First-principles data

[DFT (LDA)] AlIn₃P₃Sb (Pm), -2.4% uniaxial strain along [100]: volume = 25.3 Å³/atom
[DFT-HSE06] K₃LaSi₂O₇ (P6₃/mmc): calculated band gap = 5.05 eV
[the RPA on formation and cohesion (on r2SCAN's orbitals)] FeAsTe (P2₁2₁2) (remark: from grey As): formation energy by the RPA = -0.24 eV per atom
[r2SCAN+rVV10 with HSE06 band edges] Pn3̄m SiC₂N₄(110) deposited on P4̄3m Cu₃VS₄(110): valence offset (film less substrate) = -1.81 eV, conduction offset (film less substrate) = 1.75 eV
[DFT-r2SCAN] ZrCu₃S₄ (P4̄3m), -1.5% biaxial strain in the (001) plane, other dimensions held: mean distance to the nearest neighbour = 2.386 Å, shortest distance from Cu to its first shell of neighbours = 2.384 Å, longest distance from Cu to its first shell of neighbours = 2.385 Å
[DFT-r2SCAN] LaRh4Se8 (R-3m): interband ε2 (3 eV) = 11, interband ε2 (5 eV) = 7.0
[r2SCAN+rVV10] C15H21NO3 (P21): energy above hull = 184 meV/atom, cohesive energy = 4.64 eV/atom, density = 1.37 g/cm³
[r2SCAN+rVV10] MnSn3Te4 (Cmmm): log moment slope with log volume = 0.16, hydrostatic bulk modulus = 48.9 GPa
[DFT-r2SCAN] LaAu3Bi (Cmcm): states at the Fermi level = 0.48 per eV per atom
[DFT-HSE06] 4H-SiC, (V_Si + Ti_Si) complex (remark: Ti_Si–v_Si(0) can rearrange into a lower defect; Ti_Si–v_Si can rearrange into a lower defect; v_Si can rearrange into a lower defect): binding energy (positive if they attract) (Ti_Si(0) + v_Si(0) → Ti_Si–v_Si(0)) = -0.04 eV
[PET-OMat-S (machine-learned potential)] low-pressure Mg₃BN₃, +1.6% biaxial strain in the (10-10) plane, other dimensions held: energy relative to the unstrained cell = 4.700 meV/atom, mean in-plane stress, positive in tension = 3.578 GPa
[DFT-PBEsol] HfRu₃B (Pm3̄m): volume = 13.5 Å³/atom